Simulation summary

orthorhombic Zn₂SiO₄ in No. 62 by DFT-r2SCAN → energy above hull 63 meV/atom, cohesive energy 4.91 eV/atom, density 5.02 g/cm³; vs observed: Zn2SiO4 (willemite, R-3): density = 4 g/cm³ (specific gravity)